Q: What does r²SCAN give for NaErO<sub>2</sub> [R-3m] (remark: 4f levels left out)?
A: The linear pressure coefficient of E<sub>g</sub> is 87.8 meV/GPa, the calculated slope of E<sub>g</sub> versus the natural logarithm of volume is -7.94 eV, the calculated direct-gap volume deformation potential a<sub>V</sub> is -7.94 eV and the bulk modulus B is 90.5 GPa.

Q: What does r²SCAN give for SrPdCuGa<sub>2</sub> [P4/nmm]?
A: The V/N is 19.1 Å³/atom.

Q: What does r²SCAN give for Zr3CoN [Cmcm]?
A: The N quadrupolar coupling constant C<sub>Q</sub> (absolute value) is 0.245 MHz and the highest nuclear quadrupole resonance frequency of nitrogen is 0.196 MHz.

Task: estimate the r²SCAN result for Mn<sub>2</sub>Pt<sub>5</sub>Ge [Pbam].
Answer: shear modulus of elasticity 71 GPa and modulus of elasticity in tension 192 GPa

Q: What does r²SCAN give for Y<sub>5</sub>Nb<sub>2</sub>O<sub>12</sub> [C2/m]?
A: The stiffness matrix element C<sub>11</sub> is 279 GPa, the stiffness matrix element C<sub>12</sub> is 99.9 GPa, the stiffness matrix element C<sub>13</sub> is 119 GPa, the stiffness matrix element C<sub>22</sub> is 292 GPa, the stiffness matrix element C<sub>23</sub> is 91.0 GPa and the stiffness matrix element C<sub>33</sub> is 261 GPa.

Task: estimate the PET-OMAD-S (machine-learned potential) result for In<sub>5</sub>As<sub>2</sub>Sb<sub>3</sub> [R-3m].
Answer: elastic stiffness constant C<sub>44</sub> 31.81 GPa, Poisson's ratio from the Hill-averaged bulk and shear moduli 0.350, longitudinal sound speed in the polycrystalline material 3.376 km/s, polycrystalline transverse sound velocity 1.620 km/s and θ<sub>D</sub>^el 184.4 K

Q: What does r²SCAN give for CuFe<sub>2</sub>Se<sub>4</sub> [Fd-3m]?
A: The mass density is 5.95 g/cm^3.

Q: What does r²SCAN give for La8Mg2Zn [C2/m]?
A: The intensity reflection coefficient at 450 nm is 65 %, the intensity reflection coefficient at 550 nm is 70 %, the intensity reflection coefficient at 633 nm is 69 % and the intensity reflection coefficient at 650 nm is 69 %.